Calculated properties

crystal & symmetry & case & functional & result \\
\hline
triclinic Y4MnN5 & P-1, No. 2 & - & r2SCAN & maximum on-site magnetic moment 2.99 μ_B; saturation magnetization 0.00 T; energy gain of the FM state over the most stable alternative spin configuration -240 meV per magnetic atom \\
Mg/InAlAs2(110) interface & - & - & r2SCAN & interfacial energy per unit area (γ_int) -0.59 J m⁻² \\
rhombohedral Tl2BaCaI6 & R3, No. 146 & - & r2SCAN+rVV10 & distance to the convex hull 73 meV/atom; energy of cohesion 3.19 eV per atom; volumetric mass density 4.81 g/cm³; SOC-corrected formation energy -1.359 eV per atom \\
tetragonal La2Pd4Sb3P & P-4m2, No. 115 & - & r2SCAN & partial DOS of La 5d states at EF per eV and La atom 0.34; partial DOS of La 4f states at EF per eV and La atom 0.097; partial DOS of Pd 4d states at EF per eV and Pd atom 0.22; partial DOS of Sb 5s states at EF per eV and Sb atom 0.024; partial DOS of Sb 5p states at EF per eV and Sb atom 0.33; partial DOS of P 3p states at EF per eV and P atom 0.25 \\
tetragonal CdPd5As & P4/mmm, No. 123 & - & SCAN & density of states N(E) averaged over approximately EF ± 0.2 eV 0.335 states/eV per atom \\
hexagonal PrAuGe & P63mc, No. 186 & - & r2SCAN & spectral width of the hyperbolic regime 0.00 eV; interband ε2 averaged over 800–2500 nm 26 \\
tetragonal MnFeI4 & P-42c, No. 112 & - & r2SCAN+U+rVV10 & m(Mn) 4.51 μ_B; m(Fe) -3.58 μ_B \\
monoclinic CuMn5O12 & C2/m, No. 12 & - & r2SCAN+U+rVV10 shifted to the HSE06 gap & zero-frequency electronic refractive index 2.67; ε∞ 7.11; refractive index n (λ = 589 nm) 3.02; Δn (long-wavelength limit) 0.626; birefringence at a wavelength of 589 nm 0.839; direct absorption onset at α = 1 μm⁻¹ 1.78 eV \\
Rb2SnI5 & Cm & - & r2SCAN+rVV10 & electric field gradient Vzz at Rb -2.21 ×10²¹ V/m²; asymmetry parameter η of the Rb EFG tensor 0.43; magnitude of the Rb quadrupole coupling constant 7.14 MHz; position of the highest-frequency peak in the rubidium NQR spectrum 3.68 MHz; electric field gradient Vzz at Sn -4.82 ×10²¹ V/m²; asymmetry parameter η of the Sn EFG tensor 0.38 \\
4H-SiC & P63mc & Li on Si's site, site 2a at 0 0 0 & DD-RSH-CAM & E_ZPL (hole capture, initial charge -2) 1.76 eV; lattice relaxation energy for hole capture by the -2 charge state 0.35 eV; avg. phonon energy (h⁺ capture at q = -2) 77 meV; lower bound on the HR factor for hole capture at charge -2 4.6; classical energy barrier for hole capture by multiphonon emission at charge -2 1.39 eV; emission maximum assuming radiative hole capture by a center of charge -2 1.40 eV \\
rhombohedral Ta2V3Si & R-3m, No. 166 & - & r2SCAN & occupation n_5d per Ta atom 4.1; band center ε_5d − EF of occupied Ta states -1.78 eV; occupation n_3d per V atom 4.0; band center ε_3d − EF of occupied V states -1.48 eV; occupation n_3p per Si atom 3.0; band center ε_3p − EF of occupied Si states -3.74 eV \\
monoclinic BaLa4Te5 & C2/m, No. 12 & - & r2SCAN+rVV10 & resistivity–mean free path product along the worst axis 31.1 ×10⁻¹⁶ Ω m² \\